Simulation summary

Ca3Cu2O4Br2 (I4/mmm) by r2SCAN → antiferromagnetic ordering temperature 264 K, mean-field transition temperature TMF 442 K, asymptotic Curie temperature -311 K, energy span of the magnon dispersion 552 meV, max. magnon speed 170 km/s
orthorhombic Ge3NiTm (Cmmm) by r2SCAN → EPC constant λ 0.51, percentage of the electron-phonon coupling constant λ from the three lowest branches 21 %, superconducting transition temperature neglecting 4f magnetic moments 0.90 K, Tc (anisotropic gap, no 4f moments) 1.2 K, McMillan Tc neglecting 4f magnetic moments 1.0 K, Tc (Allen-Dynes, no 4f moments) 1.1 K
amorphous Al39Hf25Sr21Y15 oxide by r2SCAN+rVV10 (remark: a learned potential made the glass) → density 5.474 g/cm3, Young modulus 108.669 GPa, mean cationic coordination number ⟨CN⟩ 5.608, average bond length 2.174 angstrom, formation energy relative to the pure elements -3.488 eV atom⁻¹
monoclinic AgInTe3Zn (Cc) by r2SCAN+rVV10 → density 5.88 g/cm3, formation energy with respect to competing phases 13 meV atom⁻¹, cohesive energy Ec 2.88 eV atom⁻¹